According to r²SCAN+rVV10 with HSE06 band edges, the Si_Ga defect in CuGaTeSe (space group Cc) (growth conditions giving the lowest defect formation energy) (remark: further charges may be stable) has a formation energy (charge +1, Fermi level at VBM) of 0.13 eV, a formation energy (charge 0, Fermi level at VBM) of 1.37 eV and a formation energy (charge -1, Fermi level at VBM) of 2.52 eV.
At the r2SCAN meta-GGA level, Fe3NiAs2 (space group Pmc21) shows a minimum Ni–As interatomic distance of 2.34 Å and a minimum Fe–As interatomic distance of 2.40 Å.
According to r²SCAN with HSE06 band edges, K on Ba's site in Ba2SrSeO6 (space group Fm-3m) (remark: further charges may be stable) has a ZPL energy for electron capture by the 0 charge state of 3.72 eV, a Franck–Condon shift for electron capture at charge 0 of 1.20 eV, a mean energy of the phonons coupled to electron capture by a center of charge 0 of 62 meV, a Huang–Rhys factor S (lower bound, electron capture, q = 0) of 19.5, a classical barrier height Eb for radiationless electron capture at defect charge 0 of 1.32 eV and a PL band maximum ħω_max for radiative capture of a CBM electron in charge state 0 of 2.52 eV.
According to r²SCAN+U, AgNiF5 (space group C2/c) has a ΘCW of -54 K.
At the r2SCAN meta-GGA level, NbB5O10 (space group P21/c) shows a heat of formation of -2.5 eV atom⁻¹.
At the vdW-DF3-opt2 level, Ni5GeSi (space group P4/mmm) shows a calculated electronic band gap of 0.0 eV.
According to HSE06 hybrid DFT, Sc3VO7 (space group C2221) has a calculated electronic band gap of 2.9 eV.
According to r2SCAN meta-GGA, HgIn31O48 (space group P-1) has a volume of 13 Å³ per atom.
At the r²SCAN shifted to the HSE06 gap level, Na2PdSe2 (space group Cmc21) shows a calculated energy difference ΔE (absorption onset minus band gap) of 0.56 eV, a direct optical absorption onset E_onset at 10 μm⁻¹ of 2.29 eV, an α_dir(589 nm) of 0.70 per μm and an ideal solar cell efficiency η (thickness L = 0.5 μm, direct absorption) of 13.8 %.
According to r²SCAN+rVV10 with HSE06 band edges, MgWO4 (110)/cubic C (110) has a valence-band offset (MgWO4 minus C) of -2.43 eV and a conduction-band offset (MgWO4 minus C) of -2.92 eV.
At the r2SCAN meta-GGA level, NiHg4(110) surface (space group Im-3m) (terminated by a half layer of Hg over NiHg2) shows a surface energy per unit area of 0.7 J m-2.
According to r2SCAN meta-GGA, RbCr4TiSe8 (space group C2/m) has an average Bader charge of Rb of 0.84 e, an average Bader charge of Cr of 1.25 e, an average Bader charge of Ti of 1.65 e and an average Bader charge of Se of -0.93 e.
According to PBEsol+D3(BJ), XeF4 (space group I4/m) (at 2 gigapascals) has a volume of 14 Å³ per atom.
At the r²SCAN+U+rVV10 level, Cs2AgFeCl6 (space group Fm-3m) shows a Vzz(Fe) of 0.194 ×10²¹ V/m², an EFG asymmetry parameter η at the Fe site of 0.00, a Vzz(Cl) of 14.6 ×10²¹ V/m², an EFG asymmetry parameter η at the Cl site of 0.00, a magnitude of the Cl quadrupole coupling constant of 28.8 MHz and a highest nuclear quadrupole resonance frequency of chlorine of 14.4 MHz.
At the DFT (PBEsol) level, ScIrCoIn (space group F-43m) shows a D(E) averaged from about 0.2 eV below to about 0.2 eV above EF of 0.391 states/eV per atom and a mean magnitude of the group velocity on the Fermi surface of 3.004 10⁵ m/s.
At the r2SCAN meta-GGA level, LuNiSi2 (space group Cmcm) shows a plasma frequency along the a axis of 5.3 eV, a plasma frequency along the b axis of 4.0 eV and a ħω_p,c of 5.4 eV.